Simulation summary

* TaTiMn$_{4}$ (#216): PET-OMat-S (machine-learned potential) lowest optical phonon at the zone centre (negative if imaginary) 130.6 cm⁻¹
* Sc$_{4}$HfZr$_{3}$N$_{8}$ (#166): r2SCAN meta-GGA states at the Fermi level 0.24 per eV per atom
* CsAlSi$_{3}$O$_{8}$ (#2): r2SCAN meta-GGA mean Bader basin volume (Cs) 35.6 Å³, mean Bader basin volume (Al) 3.5 Å³, mean Bader basin volume (Si) 2.8 Å³, mean Bader basin volume (O) 18.2 Å³
* In2AlN3 (Cmc21): r2SCAN meta-GGA nearest neighbours (Al–N) 1.89 Å, nearest neighbours (In–N) 2.16 Å
* WSnS$_{4}$ (#8), freestanding sheet, 3 layers: rVV10 density of states within about 0.2 eV of the Fermi level 0.344 states/eV per atom
* BaPbCr$_{2}$O$_{5}$ (#1): r2SCAN+U volume 15.0 Å³/atom
* ZrTa$_{4}$Ru$_{5}$ (#123): r2SCAN meta-GGA states at the Fermi level 0.72 per eV per atom
* C$_{7}$H$_{6}$NNaO$_{3}$S$_{2}$ (#19): r2SCAN+rVV10 layer thickness between outermost nuclei 13.70 Å, layer spacing in the crystal 13.06 Å, shortest contact between layers 2.30 Å
* TaRhP (#189): r2SCAN meta-GGA mean Bader charge (Ta) 1.46 e, mean Bader charge (Rh) -0.57 e, mean Bader charge (P) -0.89 e
* Bi$_{2}$SiO$_{5}$(110) [Cmc2$_{1}$] with a LaSe(100) [Fm$\bar{3}$m] overlayer: r2SCAN+rVV10 with HSE06 band edges (remark: this method failed a lab check: a barrier's change between two metals on one substrate) electron barrier 0.371 eV, hole barrier 3.37 eV
* La2YInO (P4/mmm): r2SCAN+rVV10 shear modulus 41.5 GPa, Young's modulus 105 GPa, Poisson ratio 0.27, density 6.72 g/cm³, hydrostatic bulk modulus 75.3 GPa, universal anisotropy index 0.50
* Li$_{3}$LaSb$_{2}$ (#164): r2SCAN meta-GGA bulk modulus 43 GPa
* Na$_{2}$Li$_{3}$TlBr$_{6}$ (#12): r2SCAN+rVV10 shifted to the HSE06 gap refractive index at long wavelengths 1.88, electronic permittivity 3.53, refractive index at 589 nm 1.93, birefringence at long wavelengths 0.044, birefringence at 589 nm 0.051, Abbe number 25
* KTaO$_{3}$/LaAl$_{0.25}$Y$_{0.75}$O$_{3}$ heterostructure, strained to PrScO$_{3}$ (001): a dielectric-dependent hybrid+SOC hole barrier from the first layer into the second 0.117 eV, calculated first layer's gap 3.677 eV, calculated second layer's gap 6.661 eV
* Nb$_{4}$O$_{5}$ (#137): r2SCAN meta-GGA highest mode slope 4.2 cm-1/GPa, highest mode Gruneisen parameter 1.48, least Gruneisen parameter of modes from 50 cm-1 -0.5, bulk modulus 247 GPa
* CaGa$_{2}$ (#194): r2SCAN meta-GGA unscreened plasma energy of free electrons 1.95 eV, least unscreened plasma energy over polarisations 1.48 eV, lowest plasmon 13.26 eV, sunlight absorbed by an opaque piece 40 %, daylight through a 10 nm film 9 %, width of hyperbolic range 0.00 eV
* BaV$_{4}$O$_{9}$ (#85): r2SCAN+U formation energy -2.65 eV/atom
* NiRuIr2 (P4/mmm): r2SCAN meta-GGA colour CIELAB (L*) 90, colour CIELAB (a*) -1, colour CIELAB (b*) 2, colour CIELAB (C*) 2
* ZrRu–CdTe(001) interface: r2SCAN with HSE06 band edges (remark: this method failed its lab check) electron barrier 1.05 eV, hole barrier 0.20 eV
* amorphous La31Zr31Y20Ta18 oxide: r2SCAN with HSE06's shift (remark: a learned potential made the glass) calculated Tauc gap 5.180 eV, refractive index at 633 nm 2.080
* Zr2FeRh (P4/mmm): r2SCAN meta-GGA unscreened plasma energy of free electrons 4.54 eV, least unscreened plasma energy over polarisations 4.20 eV, lowest plasmon 12.39 eV, sunlight absorbed by an opaque piece 42 %, daylight through a 10 nm film 25 %, width of hyperbolic range 0.00 eV
* B-tantalum pentoxide, Pd in an interstitial position ($\mathrm{Pd_{i}}$), in the growth that favours it most: r2SCAN with HSE06 band edges (remark: further charges may be stable) formation energy with Fermi level in mid gap 2.05 eV
* CaSnV$_{2}$O$_{8}$ (#12), at 300 K: r2SCAN meta-GGA lattice thermal conductivity (a) 3.6 W/(m K), lattice thermal conductivity (b) 6.4 W/(m K), lattice thermal conductivity (c) 4.0 W/(m K)
* Ba$_{2}$YInTe$_{5}$ (#36): r2SCAN+rVV10 gap slope with pressure -29.2 meV/GPa, calculated gap slope with log volume 0.94 eV, calculated least direct gap slope with log volume 0.94 eV, hydrostatic bulk modulus 32.2 GPa
* HfSnS$_{4}$ (#164), 1 + 1 superlattice: rVV10 (remark: doubtful: two programs disagree under rVV10) lattice thermal conductivity along the c axis at 300 K 1.480 W/(m K)
* tetragonal TmAgTe2: r2SCAN+rVV10 mean on site force constant (Ag) 38 N/m, mean on site force constant (Tm) 97 N/m, mean on site force constant (Te) 98 N/m
* C$_{6}$H$_{4}$BClF$_{3}$PO$_{2}$ (#15): rVV10 volume 13.1 Å³/atom
* CuAlTiS$_{4}$ (#74): r2SCAN meta-GGA elastic constant (C44) 57.3 GPa, elastic constant (C55) 51.8 GPa, elastic constant (C66) 30.8 GPa
* SnGeBi$_{4}$Te$_{8}$ (#8), +1.5% uniaxial strain along [010]: rev-vdW-DF2 energy relative to the unstrained cell 1.006 meV/atom, uniaxial stress, positive in tension 0.669 GPa
* Sn$_{4}$SbSe$_{7}$ (#8): r2SCAN+rVV10 elastic constant (C44) 16.5 GPa, elastic constant (C55) 15.9 GPa, elastic constant (C66) 34.0 GPa, elastic constant (C15) -1.4 GPa, elastic constant (C25) -0.8 GPa, elastic constant (C35) 3.1 GPa
* Be$_{2}$SnGeAs$_{4}$ (#82), hole transport: r2SCAN+SOC (remark: The undoped crystal's own electrons and holes change the coefficient by 10 μV/K or more up to 10¹⁸ per cm³ at 900 K, and the second set's often at heavier doping and lower temperature too. Those values hang on the gap, and on giving electrons and holes the same relaxation time. r2SCAN usually makes a gap too narrow. HSE06 gives these bands a gap of 1.19 eV) highest power factor over relaxation time (300 K) 7.2 ×10¹⁰ W/(m K² s), highest power factor over relaxation time (600 K) 27 ×10¹⁰ W/(m K² s), highest power factor over relaxation time (900 K) 55 ×10¹⁰ W/(m K² s)
* Zr$_{3}$Pt$_{4}$Zn$_{2}$ (#12): r2SCAN meta-GGA unscreened plasma energy of free electrons 3.05 eV, least unscreened plasma energy over polarisations 2.70 eV, lowest plasmon 13.34 eV, sunlight absorbed by an opaque piece 45 %, daylight through a 10 nm film 28 %, width of hyperbolic range 0.00 eV